First-principles data

Formula  Symmetry  Method  Remark  Result
Na2CsGd3S6  C2/m  B3PW91  another spin order may be lower  magnetic moment 21.0 μB/formula unit
TcLa2H6  Fm-3m  r²SCAN  -  total spin moment 0.00 μB per formula unit
Tl3Ta3O12B2  P-62m  r²SCAN  -  magnetic moment 0.00 μB/formula unit
NiCoRh8  P2/m  HSE  another spin order may be lower  net moment 5.02 μB per formula unit
SmCsO2  R-3m  GGA-PBEsol  another spin order may be lower  total magnetic moment per formula unit 5.0 μB
Fe64VSi63  Pm-3m  r²SCAN  -  net moment 0.00 μB per formula unit
Ni5O8  P2/m  r2SCAN+U  -  net magnetic moment per formula unit 0.00 μB
CuBa2TeO6  I4/mmm  r2SCAN+U  -  total magnetic moment 0.00 μB per formula unit
NiCoRh2  C2/m  GGA-PBEsol  another spin order may be lower  net moment 3.20 μB per formula unit
Bi2Ge2Se5  P-3m1  vdW-DF-cx  -  total magnetic moment 0.00 μB per formula unit
CoSn-type PbRh  -  r²SCAN  -  magnetic moment 0.00 μB per formula unit
GaFeBi2O6  R3  GGA-PBE  other calculations of this phase find no net moment  magnetic moment 5.0 μB/formula unit
AlGaCuO4  P4122  r²SCAN  -  total spin moment 0.00 μB/formula unit
PtZr3C  Cmcm  r²SCAN  -  total magnetic moment per formula unit 0.00 μB
KTaCl6  P312  r2SCAN+rVV10  -  magnetic moment 0.00 μB/formula unit
BiPd4Ac3  Pmmm  r²SCAN  -  total spin moment per formula unit 0.00 μB
Li3Pt4H12  Im-3m  r²SCAN  -  net magnetic moment 0.00 μB per formula unit
Fe2Pd5Pt  I4/mmm  rVV10  another spin order may be lower  magnetic moment 8.52 μB/formula unit
V3B2O6  Pnnm  HSE  -  magnetic moment 0.00 μB/formula unit
NpUSe5  P42mc  GGA-PBE  -  net magnetic moment 5.57 μB per formula unit
Ca2ZnSi  P21/m  r²SCAN  -  magnetic moment 0.00 μB per formula unit
Be4CsSbAs2  P4/mmm  r2SCAN+rVV10  -  net magnetic moment 0.00 μB/formula unit
InAu2NiO6  C2/c  r2SCAN+U  -  net magnetic moment per formula unit 0.00 μB
Sc2MgSe4 spinel  -  GGA-PBE  -  net magnetic moment per formula unit 0.00 μB